| crystal | space group | theory | result |
|---|---|---|---|
| La8Pt2Se2TeS3 | No. 12 | PET-OMAD-S (machine-learned potential) | unit cell volume 859.8 Å³; number of formula units Z 2; volume per atom 26.87 Å³ |
| Nb | Im-3m | r2SCAN | unit cell volume 36.02 Å³; number of atoms in the cell 2; volume per atom 18.01 Å³ |
| TbNiO3 | No. 62 | PBE+U | unit cell volume (20 atoms) 220.8 Å³ |
| zircon-type LuPO4 | No. 141 | PBE | unit cell volume 285.7 Å³; number of atoms in the cell 24 |
| CdSnO3 | No. 12 | MACE-MPA-0+D3(BJ) (machine-learned potential) | unit cell volume 273.1 Å³; number of formula units Z 4 |
| GaAl3N3Sb | No. 156 | r2SCAN+rVV10 | unit cell volume 115.5 Å³; number of formula units Z 1 |
| Ba2PtI2 | No. 166 | r2SCAN+rVV10 | unit cell volume (hexagonal axes) 630.8 Å³; number of formula units Z 3; volume per atom 42.05 Å³ |
| LaYBiO2 | P4/mmm | r2SCAN | unit cell volume 218.6 Å³; number of atoms in the cell 10 |